Within DFT (r2SCAN), cubic CeP₂O₇ is found to have a unit cell volume (40 atoms) of 692.4 Å³ and a volume per atom of 17.31 Å³.
orthorhombic Hf₃Si in Pmmn, orthorhombic was studied in MACE-MPA-0 (machine-learned potential), where its unit cell volume equals 152.5 Å³ and its number of atoms in the cell equals 8.
tetragonal HfTiMoAu in P4mm, tetragonal was studied in DFT (r2SCAN), where its unit cell volume (Z = 1) equals 70.00 Å³.
Within HSEsol, tetragonal Li₂Be₂PBi in P4mm, tetragonal is found to have a unit cell volume of 94.03 Å³ and a number of atoms in the cell of 6.
Within PET-OMAD-S+D3(BJ) (machine-learned potential), trigonal YSc₂N₃ in P3̄m1, trigonal is found to have a unit cell volume (Z = 1) of 71.23 Å³.
Within DFT (PBEsol), defect chalcopyrite ZnGa₂Te₄ is found to have a unit cell volume of 414.2 Å³ and a number of formula units Z of 2.
Within DFT (PBEsol), tetragonal CeCo₂B₂C in I4/mmm, tetragonal is found to have a unit cell volume of 127.8 Å³, a number of formula units Z of 2 and a volume per atom of 10.65 Å³.
Within r²SCAN+rVV10, ZnXe7I8F56 in C2/m is found to have a unit cell volume (Z = 2) of 2339 Å³ and a volume per atom of 16.24 Å³.
cubic Ti in Im3̄m, cubic was studied in DFT (PBE), where its unit cell volume equals 34.31 Å³ and its number of atoms in the cell equals 2.
tetragonal ordered Ga₀.₆Al₀.₄As in I4̄m2, tetragonal was studied in PET-OMat-S (machine-learned potential), where its unit cell volume equals 474.1 Å³ and its number of atoms in the cell equals 20.
TaN2H2 in R-3m was studied in vdW-DF-cx, where its unit cell volume (hexagonal axes) equals 128.8 Å³ and its number of atoms in the cell equals 15.
Within r²SCAN+U+rVV10, tetragonal CsCrBr₂Cl in P4/mbm, tetragonal is found to have a unit cell volume of 291.0 Å³ and a number of atoms in the cell of 10.